Task: estimate the r2SCAN meta-GGA result for ZrCoSi (Pnma).
Answer: abs(CQ) for Co 38.1 MHz, highest NQR transition frequency for Co 7.56 MHz, silicon electric field gradient (Vzz) 1.57 ×10²¹ V/m² and asymmetry parameter of the electric field gradient at Si 0.97

Q: What does r²SCAN+rVV10 give for Cs3IBr2 (P-3m1)?
A: The abs(CQ) for Br is 3.94 MHz and the highest NQR transition frequency for Br is 1.97 MHz.

Q: What does r2SCAN meta-GGA give for V₄GeC₂ (Cmcm, No. 63)?
A: The average Bader charge of V is 1.19 e, the average Bader charge of Ge is -1.20 e and the average Bader charge of C is -1.79 e.

Q: What does r²SCAN+SOC give for C₂₈H₁₈N₄O₄S₄ (P1̄, No. 2)?
A: The valence-band spin splitting is 0.00 meV, the spin-splitting parameter α of the valence band is 0.00 eV Å, the conduction-band spin splitting Δc is 0.00 meV and the conduction band spin splitting parameter αc is 0.00 eV Å.

Task: estimate the PET-OMat-S (machine-learned potential) result for Sr₃STe₂ (P3̄m1, No. 164).
Answer: average volume per atom 34 Å³ per atom

Task: estimate the r²SCAN+U result for GeMoO₄ (I4₁md, No. 109) (remark: without LO-TO splitting).
Answer: highest Γ-point phonon frequency 800 cm-1

Task: estimate the r²SCAN+rVV10 result for CsScGeCl₆ (P312, No. 149).
Answer: hull distance 55 meV/atom, cohesion energy 3.84 eV/atom and ρ 2.59 g/cm^3

Task: estimate the rMS-RPBEl result for ordered Sn₀.₆Si₀.₄ (Imm2, No. 44) (+0.5% uniaxial strain along [010]).
Answer: average DOS within approximately ±0.2 eV of the Fermi level 0.034 states/eV per atom

Q: What does r2SCAN meta-GGA give for Ir₄Ge₅ (P2₁/m, No. 11)?
A: The average Bader charge of Ir is -0.72 e and the average Bader charge of Ge is 0.58 e.

Task: estimate the r2SCAN meta-GGA result for BaPd₂In (R3̄m, No. 166).
Answer: average Bader charge of Ba 1.27 e, average Bader charge of Pd -0.77 e and average Bader charge of In 0.27 e

Q: What does perturbation theory (r²SCAN) give for Sc2O3 (R-3c) (temperature: 900, bands: hse06, carriers: electrons, doping: 19)?
A: The clamped-ion permittivity ε∞ used for AMSET transport calculations is 4.4.

Q: What does r2SCAN meta-GGA give for NiIr2 (I4/mmm)?
A: The formation energy per atom is 0.0 eV/atom.

Task: estimate the r2SCAN meta-GGA result for ordered Mg₀.₂₅Zn₀.₇₅ (P6₃/mmc, No. 194).
Answer: abs(CQ) for Zn 4.85 MHz and highest NQR transition frequency for Zn 1.38 MHz

Task: estimate the HSE06 hybrid DFT result for ThRhP (P6₃/mmc, No. 194).
Answer: computed Eg (with SOC) 0.00 eV

Q: What does r2SCAN meta-GGA give for Y₂Ru₃Ge₅ (Ibam, No. 72)?
A: The ε1 at 633 nm is 10 and the dielectric loss factor ε″ at 633 nm wavelength is 15.

Task: estimate the r2SCAN meta-GGA result for the (102) surface of V3SiC (Pnma) (ending in Si over V).
Answer: work function 4.4 eV

Task: estimate the r2SCAN meta-GGA result for BiP₃O₉ (P2₁/c, No. 14).
Answer: electron DOS effective mass 4.4 mₑ, Nc at room temperature 2.3e+20 cm⁻³, spacing of the two lowest CBs 0.00 eV, hole effective mass mh* 2.3 mₑ, hole density-of-states effective mass 2.8 mₑ and 300 K effective density of valence-band states NV 1.2e+20 cm⁻³

Task: estimate the MACE-MPA-0 (machine-learned potential) result for AlHfPd₂ (P4/mmm, No. 123).
Answer: lowest zone-centre optic mode frequency (negative when imaginary) 73.49 cm-1

Q: What does r2SCAN meta-GGA give for Ti6OS2 (C2/m)?
A: The shortest Ti–O distance is 2.07 Å and the shortest Ti–S distance is 2.45 Å.

Q: What does r²SCAN+rVV10 give for the (001) surface of Rb3Sc8S12 (C2/m)?
A: The γ_surf is 0.5 J m-2.

Q: What does DFT-LDA give for YScGe₂O₇ (C2, No. 5) (-0.8% biaxial strain in the (001) plane)?
A: The computed electronic band gap is 4.2 eV.

Task: estimate the r2SCAN meta-GGA result for Sc₃SnN (Pm3̄m, No. 221).
Answer: DOS at EF with SOC 0.57 per eV per atom

Task: estimate the r²SCAN+rVV10 result for SrLa5Se6 (C2/m).
Answer: number of 5d electrons per lanthanum atom in filled states 2.1, number of 4f electrons per lanthanum atom in filled states 0.2, EF-referenced center of mass of the occupied La 4f partial DOS -2.41 eV, number of 4p electrons per selenium atom in filled states 4.6 and EF-referenced center of mass of the occupied Se 4p partial DOS -4.41 eV

Q: What does r2SCAN meta-GGA give for the Co 2p core level of CoIn3 (P42/mnm) (reference: CoTe2, in space group 164)?
A: The EB referred to the Fermi level is 777.93 eV, the BE shift is -0.13 eV, the initial-state BE shift is 0.02 eV and the final-state contribution to the CLS is -0.15 eV.